Computed values

cubic DyPtBi (F-43m)
functional: r2SCAN
absorption of a small sphere in water (400 to 700 nm): 11 μm²/μm³
absorption of a small sphere in water (700 to 1350 nm): 2.4 μm²/μm³

rhombohedral LaPtAu₄ (R3m)
functional: r2SCAN
absorption of a small sphere in water (400 to 700 nm): 16 μm²/μm³
absorption of a small sphere in water (700 to 1350 nm): 4.2 μm²/μm³

tetragonal Y₂Zr (I4/mmm)
functional: r2SCAN
absorption of a small sphere in water (400 to 700 nm): 20 μm²/μm³
absorption of a small sphere in water (700 to 1350 nm): 5.6 μm²/μm³

hexagonal Zr₅Sn₃P (P6₃/mcm)
functional: r2SCAN
absorption of a small sphere in water (400 to 700 nm): 14 μm²/μm³
absorption of a small sphere in water (700 to 1350 nm): 5.0 μm²/μm³

tetragonal Y₂SiSe (I4₁/amd)
functional: r2SCAN
absorption of a small sphere in water (400 to 700 nm): 15 μm²/μm³
absorption of a small sphere in water (700 to 1350 nm): 6.9 μm²/μm³

hexagonal PdAuO₂ (P6₃/mmc)
functional: r2SCAN
absorption of a small sphere in water (400 to 700 nm): 12 μm²/μm³
absorption of a small sphere in water (700 to 1350 nm): 10 μm²/μm³

Y8P3NSe3 (R-3m)
functional: r2SCAN
absorption of a small sphere in water (400 to 700 nm): 17 μm²/μm³
absorption of a small sphere in water (700 to 1350 nm): 15 μm²/μm³

Fe5Ni2Ir (I4/mmm)
functional: r2SCAN
absorption of a small sphere in water (400 to 700 nm): 14 μm²/μm³
absorption of a small sphere in water (700 to 1350 nm): 5.1 μm²/μm³

orthorhombic Ag₂BrF₂ (Immm)
functional: r2SCAN
absorption of a small sphere in water (400 to 700 nm): 35 μm²/μm³
absorption of a small sphere in water (700 to 1350 nm): 4.3 μm²/μm³

tetragonal Pd₄Cu₃Sn (P4/mmm)
functional: r2SCAN
absorption of a small sphere in water (400 to 700 nm): 23 μm²/μm³
absorption of a small sphere in water (700 to 1350 nm): 4.7 μm²/μm³

monoclinic La₂Cu₇Zn₂Al (P2/m)
functional: r2SCAN
absorption of a small sphere in water (400 to 700 nm): 25 μm²/μm³
absorption of a small sphere in water (700 to 1350 nm): 3.4 μm²/μm³

orthorhombic BaRh₃Ge₆ (Cmcm)
functional: r2SCAN
absorption of a small sphere in water (400 to 700 nm): 13 μm²/μm³
absorption of a small sphere in water (700 to 1350 nm): 6.4 μm²/μm³

Heusler Ru₂TiAl (Fm-3m)
functional: r2SCAN
absorption of a small sphere in water (400 to 700 nm): 6.7 μm²/μm³
absorption of a small sphere in water (700 to 1350 nm): 7.4 μm²/μm³

V2W2Mo3 (C2/m)
functional: r2SCAN
absorption of a small sphere in water (400 to 700 nm): 10 μm²/μm³
absorption of a small sphere in water (700 to 1350 nm): 3.8 μm²/μm³

trigonal Sr₂PtSn₆ (P-3m1)
functional: r2SCAN
absorption of a small sphere in water (400 to 700 nm): 13 μm²/μm³
absorption of a small sphere in water (700 to 1350 nm): 4.5 μm²/μm³

Mg4Pt2Ga3 (C2/m)
functional: r2SCAN
absorption of a small sphere in water (400 to 700 nm): 18 μm²/μm³
absorption of a small sphere in water (700 to 1350 nm): 4.4 μm²/μm³